{"compound": "LaGd2Al3F18", "space_group": "Immm", "method": "HISS", "remark": "another spin order may be lower", "net moment [μB per formula unit]": 14.00}
{"compound": "zabuyelite (Li₂CO₃)", "method": "HSE06+D3", "net moment [μB per formula unit]": 0.00}
{"compound": "SrRhPt2Si2", "space_group": "Cmmm", "method": "r2SCAN meta-GGA", "net moment [μB per formula unit]": 0.00}
{"compound": "Na₃ScO₂(N₃)₂", "space_group": "R3̄m, no. 166", "method": "HSE06 hybrid DFT", "net moment [μB per formula unit]": 0.00}